Simulation summary

| Crystal | Symmetry | Functional | Remark | Result |
|---|---|---|---|---|
| Lu<sub>3</sub>BC<sub>3</sub> | No. 63 | r2SCAN + SOC | The undoped crystal's own electrons and holes change the coefficient by 10 μV/K or more up to 10²¹ per cm³ at 300 K, up to 10²¹ at 600 K and up to 10²¹ at 900 K, and the second set's often at heavier doping and lower temperature too. Those values, of which some even have their sign reversed, hang on the overlap, and on giving electrons and holes the same relaxation time. r2SCAN can close a real gap | S (undoped, 300 K) -4 μV K⁻¹; S (undoped, 600 K) -6 μV K⁻¹ |
| AgBiMo<sub>2</sub>O<sub>8</sub> | No. 119 | r2SCAN + SOC | - | Seebeck coefficient along a at zero doping and T = 900 K -708 μV K⁻¹; S<sub>c</sub> (undoped, 900 K) -977 μV K⁻¹ |
| Zn<sub>3</sub>In<sub>2</sub>S<sub>6</sub> | No. 156 | HSE06 + SOC | - | Seebeck coefficient along a at zero doping and T = 600 K -232 μV K⁻¹; Seebeck coefficient along a at zero doping and T = 900 K -132 μV K⁻¹ |
| PtSi3P2 | P1 | r2SCAN + SOC | The undoped crystal's own electrons and holes change the coefficient by 10 μV/K or more up to 10¹⁹ per cm³ at 900 K, and the second set's often at heavier doping and lower temperature too. Those values hang on the gap, and on giving electrons and holes the same relaxation time. r2SCAN usually makes a gap too narrow. HSE06 gives these bands a gap of 1.00 eV | S (undoped, 600 K) -156 μV K⁻¹; S (undoped, 900 K) -139 μV K⁻¹ |
| In<sub>2</sub>GeTe<sub>4</sub> | No. 82 | r2SCAN + SOC | The undoped crystal's own electrons and holes change the coefficient by 10 μV/K or more up to 10¹⁸ per cm³ at 600 K and up to 10¹⁹ at 900 K, and the second set's often at heavier doping and lower temperature too. Those values, of which some even have their sign reversed, hang on the gap, and on giving electrons and holes the same relaxation time. r2SCAN usually makes a gap too narrow. HSE06 gives these bands a gap of 0.99 eV | Seebeck coefficient along a at zero doping and T = 600 K -118 μV K⁻¹; Seebeck coefficient along a at zero doping and T = 900 K -61 μV K⁻¹; S<sub>c</sub> (undoped, 600 K) -250 μV K⁻¹; S<sub>c</sub> (undoped, 900 K) -190 μV K⁻¹ |
| arsenopyrite-type RhP2 | P21/c | HSE06 + SOC | - | Seebeck coefficient S of the undoped material in its most conductive direction at 600 K 529 μV K⁻¹; Seebeck coefficient S of the undoped material in its most conductive direction at 900 K 360 μV K⁻¹; 600 K undoped thermopower along the axis of second-highest σ 606 μV K⁻¹; 900 K undoped thermopower along the axis of second-highest σ 426 μV K⁻¹; S (undoped, third-best conducting axis, 600 K) 377 μV K⁻¹; S (undoped, third-best conducting axis, 900 K) 274 μV K⁻¹ |
| Cu<sub>2</sub>MgSe<sub>2</sub> | No. 166 | HSE06 + SOC | - | S (undoped, 900 K) -510 μV K⁻¹ |
| ZnSe | R3m | r2SCAN + SOC | - | S (undoped, 900 K) -743 μV K⁻¹ |
| triclinic RuP<sub>4</sub> | - | r2SCAN + SOC | The undoped crystal's own electrons and holes change the coefficient by 10 μV/K or more up to 10¹⁸ per cm³ at 900 K, and the second set's often at heavier doping and lower temperature too. Those values hang on the gap, and on giving electrons and holes the same relaxation time. r2SCAN usually makes a gap too narrow. HSE06 gives these bands a gap of 1.92 eV | S (undoped, 900 K) -85 μV K⁻¹ |
| Cu<sub>2</sub>B<sub>2</sub>Se<sub>3</sub>S | No. 5 | r2SCAN + SOC | - | Seebeck coefficient S of the undoped material in its most conductive direction at 900 K 48 μV K⁻¹; 900 K undoped thermopower along the axis of second-highest σ -380 μV K⁻¹; S (undoped, third-best conducting axis, 900 K) -681 μV K⁻¹ |
| ScCuSi | Pnma | r2SCAN + SOC | The undoped crystal's own electrons and holes change the coefficient by 10 μV/K or more up to 10²¹ per cm³ at 300 K, up to 10²¹ at 600 K and up to 10²¹ at 900 K, and the second set's often at heavier doping and lower temperature too. Those values hang on the overlap, and on giving electrons and holes the same relaxation time. r2SCAN can close a real gap. HSE06 gives these bands no gap | S<sub>c</sub> (undoped, 300 K) 2 μV K⁻¹; S<sub>c</sub> (undoped, 600 K) -3 μV K⁻¹; S<sub>c</sub> (undoped, 900 K) -6 μV K⁻¹ |
| Sn2SeS3 | Cm | r2SCAN + SOC | The undoped crystal's own electrons and holes change the coefficient by 10 μV/K or more up to 10¹⁸ per cm³ at 900 K, and the second set's often at heavier doping and lower temperature too. Those values hang on the gap, and on giving electrons and holes the same relaxation time. r2SCAN usually makes a gap too narrow. HSE06 gives these bands a gap of 1.79 eV | Seebeck coefficient S of the undoped material in its most conductive direction at 900 K -310 μV K⁻¹; 900 K undoped thermopower along the axis of second-highest σ -749 μV K⁻¹; S (undoped, third-best conducting axis, 900 K) -190 μV K⁻¹ |
| CaZn2As2 | P-3m1 | HSE06 + SOC | - | S (undoped, 600 K) -252 μV K⁻¹; S (undoped, 900 K) -215 μV K⁻¹ |
| HgCd2S3 | Cc | r2SCAN + SOC | The undoped crystal's own electrons and holes change the coefficient by 10 μV/K or more up to 10¹⁸ per cm³ at 900 K, and the second set's often at heavier doping and lower temperature too. Those values hang on the gap, and on giving electrons and holes the same relaxation time. r2SCAN usually makes a gap too narrow. HSE06 gives these bands a gap of 1.51 eV | Seebeck coefficient S of the undoped material in its most conductive direction at 600 K -524 μV K⁻¹; Seebeck coefficient S of the undoped material in its most conductive direction at 900 K -332 μV K⁻¹; 600 K undoped thermopower along the axis of second-highest σ -537 μV K⁻¹; 900 K undoped thermopower along the axis of second-highest σ -336 μV K⁻¹; S (undoped, third-best conducting axis, 600 K) -541 μV K⁻¹; S (undoped, third-best conducting axis, 900 K) -342 μV K⁻¹ |
| Ti<sub>2</sub>Pt<sub>2</sub>InSb | No. 122 | r2SCAN + SOC | The undoped crystal's own electrons and holes change the coefficient by 10 μV/K or more up to 10¹⁸ per cm³ at 600 K and up to 10¹⁹ at 900 K, and the second set's often at heavier doping and lower temperature too. Those values hang on the gap, and on giving electrons and holes the same relaxation time | S (undoped, 600 K) 37 μV K⁻¹; S (undoped, 900 K) 71 μV K⁻¹ |
| BaAs<sub>2</sub> | No. 7 | r2SCAN + SOC | The undoped crystal's own electrons and holes change the coefficient by 10 μV/K or more up to 10¹⁹ per cm³ at 600 K and up to 10²⁰ at 900 K, and the second set's often at heavier doping and lower temperature too. Those values, of which some even have their sign reversed, hang on the gap, and on giving electrons and holes the same relaxation time. r2SCAN usually makes a gap too narrow. HSE06 gives these bands a gap of 0.82 eV | S (undoped, 300 K) -365 μV K⁻¹; S (undoped, 600 K) -195 μV K⁻¹; S (undoped, 900 K) -136 μV K⁻¹ |
| stephanite (Ag<sub>5</sub>SbS<sub>4</sub>) | - | HSE06 + SOC | - | S (undoped, 900 K) -551 μV K⁻¹ |
| HfNiSi | No. 62 | r2SCAN + SOC | The undoped crystal's own electrons and holes change the coefficient by 10 μV/K or more up to 10²⁰ per cm³ at 300 K, up to 10²¹ at 600 K and up to 10²¹ at 900 K, and the second set's often at heavier doping and lower temperature too. Those values, of which some even have their sign reversed, hang on the overlap, and on giving electrons and holes the same relaxation time. HSE06 gives these bands no gap | S<sub>c</sub> (undoped, 300 K) -92 μV K⁻¹; S<sub>c</sub> (undoped, 600 K) -115 μV K⁻¹; S<sub>c</sub> (undoped, 900 K) -116 μV K⁻¹ |
| MoSeS | No. 164 | HSE06 + SOC | - | Seebeck coefficient along a at zero doping and T = 900 K -43 μV K⁻¹; S<sub>c</sub> (undoped, 900 K) -655 μV K⁻¹ |
| LaBiOSe<sub>2</sub> | No. 129 | r2SCAN + SOC | The undoped crystal's own electrons and holes change the coefficient by 10 μV/K or more up to 10¹⁹ per cm³ at 600 K and up to 10²⁰ at 900 K, and the second set's often at heavier doping and lower temperature too. Those values, of which some even have their sign reversed, hang on the gap, and on giving electrons and holes the same relaxation time. r2SCAN usually makes a gap too narrow. HSE06 gives these bands a gap of 0.44 eV | Seebeck coefficient along a at zero doping and T = 300 K -217 μV K⁻¹; Seebeck coefficient along a at zero doping and T = 600 K -145 μV K⁻¹; Seebeck coefficient along a at zero doping and T = 900 K -124 μV K⁻¹; S<sub>c</sub> (undoped, 300 K) 248 μV K⁻¹; S<sub>c</sub> (undoped, 600 K) 397 μV K⁻¹; S<sub>c</sub> (undoped, 900 K) 464 μV K⁻¹ |
| CrW<sub>3</sub>O<sub>12</sub> | No. 1 | r2SCAN + SOC | - | S (undoped, 900 K) 502 μV K⁻¹ |
| Ba<sub>2</sub>LaAg<sub>5</sub>Se<sub>6</sub> | No. 12 | HSE06 + SOC | - | Seebeck coefficient S of the undoped material in its most conductive direction at 900 K -406 μV K⁻¹; 900 K undoped thermopower along the axis of second-highest σ -714 μV K⁻¹; S (undoped, third-best conducting axis, 900 K) 599 μV K⁻¹ |
| BaYCuS<sub>3</sub> | No. 63 | r2SCAN + SOC | - | Seebeck coefficient along a at zero doping and T = 900 K -452 μV K⁻¹; b-axis Seebeck coefficient α<sub>b</sub> (undoped, T = 900 K) -559 μV K⁻¹; S<sub>c</sub> (undoped, 900 K) -315 μV K⁻¹ |
| SrBiO<sub>3</sub> | No. 15 | HSE06 + SOC | - | Seebeck coefficient S of the undoped material in its most conductive direction at 900 K -398 μV K⁻¹; 900 K undoped thermopower along the axis of second-highest σ -179 μV K⁻¹; S (undoped, third-best conducting axis, 900 K) -355 μV K⁻¹ |